First-principles data

r2SCAN+rVV10 gives Cr2Li2O7(100) surface [P21/c] (remark: about 0.4 eV less on a face of like energy) a surface ionization potential (semilocal DFT) of 8.72 eV and a surface EA (semi-local DFT) of 6.00 eV. r2SCAN+rVV10 predicts that CdF4In2(001) surface [I4/mmm] (remark: a learned potential puts a cut that couldn't be used 0.22 J/m² lower; the crystal distorts in a learned potential) has a surface ionization potential (semilocal DFT) of 6.21 eV and a surface EA (semi-local DFT) of 3.61 eV. r2SCAN+rVV10 predicts that the (10-11) surface of BeCrO4 [P3121] (remark: about 0.9 eV more on a face of like energy) has a surface ionization potential (semilocal DFT) of 8.37 eV and a surface EA (semi-local DFT) of 5.52 eV. r2SCAN+rVV10 predicts that Ba2InSe5Sm(100) surface [Cmc21] (against: water) (remark: 4f levels left out) has a surface ionization potential (semilocal DFT) of 5.04 eV and a surface EA (semi-local DFT) of 3.52 eV. r2SCAN+rVV10 predicts that the (010) surface of Zn3TeO4F4 [P2/c] (remark: about 0.3 eV more on a face of like energy) has a surface ionization potential (semilocal DFT) of 7.84 eV and a surface EA (semi-local DFT) of 5.73 eV. r²SCAN predicts that AlBaGeN3(010) surface [Cc] has a surface ionization potential (semilocal DFT) of 4.32 eV and a surface EA (semi-local DFT) of 0.93 eV. r2SCAN+rVV10 predicts that the (10-10) surface of Rb2Si4O9 [P63/m] has a surface ionization potential (semilocal DFT) of 6.17 eV and a surface EA (semi-local DFT) of 0.57 eV. r2SCAN+rVV10 gives Cl4MgO2U(010) surface [C2/m] a surface ionization potential (semilocal DFT) of 8.41 eV and a surface EA (semi-local DFT) of 6.15 eV. r2SCAN+rVV10 predicts that FGaO(100) surface [Pmmn] (atoms: as cut) has a surface ionization potential (semilocal DFT) of 6.18 eV and a surface EA (semi-local DFT) of 2.35 eV. r2SCAN+rVV10 gives Ba8S14Se2TiZr3(010) surface [Cmmm] (against: TiO2) a surface ionization potential (semilocal DFT) of 4.58 eV and a surface EA (semi-local DFT) of 4.04 eV. r2SCAN+rVV10 gives 3C-CSi(110) surface [F-43m] a surface ionization potential (semilocal DFT) of 6.23 eV and a surface EA (semi-local DFT) of 4.56 eV. In experiments on CSi (3C, F-43m), the surface electron affinity is 4 eV. In experiments on CSi (cubic, F-43m), the surface ionisation energy is 7 eV (photoemission threshold). r2SCAN+rVV10 predicts that HgMg2Te3(100) surface [Imm2] has a surface ionization potential (semilocal DFT) of 5.82 eV and a surface EA (semi-local DFT) of 4.13 eV.